Computed values

Q: What does PET-MAD-S 1.6 (machine-learned potential) give for 6H-SiC in #186?
A: The volume of the unit cell is 124.2 Å³, the number of atoms in the cell is 12 and the volume per atom is 10.35 Å³.

Task: estimate the r2SCAN result for Gd2YAg2Al in #107.
Answer: volume of the conventional unit cell (24 atoms) 578.9 Å³ and volume per atom 24.12 Å³

Q: What does r2SCAN give for CsNaFe2O4 in Pc?
A: The volume of the unit cell is 266.4 Å³ and the number of atoms in the cell is 16.

Task: estimate the HSE06 result for Ti2TaNbGe4As4 in #107.
Answer: cell volume V (24 atoms) 396.6 Å³

Q: What does PBEsol give for TiTaMo2 in #99?
A: The cell volume V (4 atoms) is 63.79 Å³ and the volume per atom is 15.95 Å³.

Q: What does r2SCAN give for Ir3In3Ge4 in #229?
A: The unit-cell volume is 737.6 Å³ and the number of atoms in the cell is 40.

Q: What does optB86b-vdW give for Ti2Si in #189?
A: The cell volume (9 atoms) is 140.2 Å³.

Q: What does r2SCAN+rVV10 give for C24H15F6O8PS8 in #2?
A: The unit-cell volume (Z = 1) is 681.8 Å³.

Task: estimate the PBEsol result for Sn3Pb3STe5 in Cm.
Answer: cell volume 742.8 Å³ and number of atoms in the cell 24

Task: estimate the HSE06 result for Zn3Cd2HgTe6 in Cm.
Answer: unit cell volume 769.6 Å³, number of atoms in the cell 24 and volume per atom 32.07 Å³

Task: estimate the r2SCAN result for NiPt2Au in P4/mmm.
Answer: cell volume V (Z = 1) 59.04 Å³

Task: estimate the r2SCAN result for Sr2Mg2HfScPt4 in C222.
Answer: cell volume V 448.9 Å³ and number of atoms in the cell 20

Q: What does r2SCAN+U give for MnSnF6 in R-3?
A: The cell volume (hexagonal axes, 24 atoms) is 347.0 Å³.

Q: What does r2SCAN+rVV10 give for MgGeO2 in #8?
A: The cell volume (Z = 4) is 209.3 Å³ and the volume per atom is 13.08 Å³.

Task: estimate the rev-vdW-DF2 result for MoReS4 in #187.
Answer: cell volume V (Z = 1) 107.4 Å³

Task: estimate the PBEsol result for Li4WO4 in I4/m.
Answer: unit cell volume 183.0 Å³ and number of atoms in the cell 18

Task: estimate the r2SCAN result for BeAg2I3Br in Cm.
Answer: unit cell volume 477.3 Å³, number of atoms in the cell 14 and volume per atom 34.09 Å³

Task: estimate the PBE result for L12 Ag3Mg.
Answer: unit cell volume 72.05 Å³ and number of formula units Z 1

Q: What does r2SCAN give for B5N3P2 in #8?
A: The unit cell volume (20 atoms) is 200.1 Å³.

Q: What does rMS-RPBEl give for CoTe2 in P-3m1?
A: The unit cell volume is 66.71 Å³ and the number of atoms in the cell is 3.

Task: estimate the r2SCAN result for Ta2MoCo5 in Pmmm.
Answer: unit cell volume 100.0 Å³ and number of atoms in the cell 8

Q: What does rVV10 give for Sb4TeSe3Cl4 in P3m1?
A: The cell volume V (12 atoms) is 353.8 Å³.

Q: What does r2SCAN+U give for Tl2VO3 in #62?
A: The unit cell volume (24 atoms) is 455.8 Å³.

Task: estimate the PBEsol result for NiPtS2 in #98.
Answer: conventional cell volume 269.1 Å³ and number of formula units Z 4